We ran PBEsol on Hf3ZrO8 (Cmmm) and found that its volume of the unit cell is 254.8 Å³ and its number of formula units Z is 2.
When RuNi3Si8 (C2/m) is calculated with r2SCAN+rVV10, the volume of the unit cell (Z = 2) is 319.6 Å³.
We ran r2SCAN+rVV10 on Tl₂Te (thallous telluride) (P6₃/mmc) and found that its volume of the unit cell is 195.8 Å³ and its number of atoms in the cell is 6.
When GeCd₂Zn₃O₆ (R3) is calculated with PET-OMat-S (machine-learned potential), the volume of the unit cell (hexagonal axes) is 512.1 Å³, the number of atoms in the cell is 36 and the volume per atom is 14.22 Å³.
We ran r2SCAN+D3(BJ)-ATM on Zr₄NbO₁₀ (Immm) and found that its volume of the unit cell (30 atoms) is 323.6 Å³.
When CoPt3Si8 (Pm-3m) is calculated with r2SCAN+rVV10, the volume of the unit cell (Z = 1) is 179.0 Å³.
When ScAgSe2 (P3m1) is calculated with HSE06, the volume of the unit cell is 95.92 Å³ and the number of formula units Z is 1.
We ran SevenNet-l3i5 (machine-learned potential) on CaCu₂O₃ (Pmmn) and found that its volume of the unit cell (12 atoms) is 152.9 Å³ and its volume per atom is 12.74 Å³.
We ran PET-MAD-S 1.6 (machine-learned potential) on Sn6S3Te2Se (Cm) and found that its volume of the unit cell (24 atoms) is 686.1 Å³.
We ran r2SCAN on PrTl₃ (Pm3̄m) and found that its volume of the unit cell is 111.9 Å³ and its number of atoms in the cell is 4.
When GaBSb₂ (P4̄m2) is calculated with MS2, the volume of the unit cell is 91.00 Å³, the number of formula units Z is 1 and the volume per atom is 22.75 Å³.
We ran r2SCAN+rVV10 on NiMn₂GeO₆ (R3) and found that its volume of the unit cell (hexagonal axes, Z = 3) is 291.3 Å³.
We ran PBEsol on Mn₂FeCo (Immm) and found that its volume of the unit cell (Z = 2) is 85.80 Å³ and its volume per atom is 10.72 Å³.
We ran r2SCAN+U on Ba₃Ni₂O₅ (Pmma) and found that its volume of the unit cell (40 atoms) is 684.0 Å³.
When ZrAgGa (P63/mmc) is calculated with PET-OMat-S (machine-learned potential), the volume of the unit cell (6 atoms) is 111.4 Å³.
When CrOCl (chromium(III) oxide chloride) (P2/c) is calculated with rev-vdW-DF2, the volume of the unit cell is 93.45 Å³ and the number of atoms in the cell is 6.
We ran r2SCAN on Co₂GeAs₃ (P2₁) and found that its volume of the unit cell is 182.8 Å³, its number of formula units Z is 2 and its volume per atom is 15.23 Å³.
We ran r2SCAN on TlAcNb₂O₇ (P4/mmm) and found that its volume of the unit cell (11 atoms) is 170.6 Å³ and its volume per atom is 15.51 Å³.
We ran HISS on Ca₃Cd₂Cu₂As₄ (P3̄m1) and found that its volume of the unit cell is 240.2 Å³ and its number of formula units Z is 1.
When CaAlF₆ (Fm3̄m) is calculated with PET-MAD-S 1.6 (machine-learned potential), the volume of the unit cell (32 atoms) is 527.4 Å³ and the volume per atom is 16.48 Å³.
When MnFeCo₂Pt₄ (Pmm2) is calculated with PBEsol, the volume of the unit cell is 106.2 Å³ and the number of formula units Z is 1.
When Al₃NPAs (P3m1) is calculated with LDA, the volume of the unit cell (6 atoms) is 103.5 Å³.
We ran PET-MAD-S 1.6 (machine-learned potential) on NbCoP (Pnma) and found that its volume of the unit cell is 152.0 Å³ and its number of atoms in the cell is 12.
We ran r2SCAN-L on Al₂GaB₆ (R3̄m) and found that its volume of the unit cell (hexagonal axes) is 236.9 Å³ and its number of atoms in the cell is 27.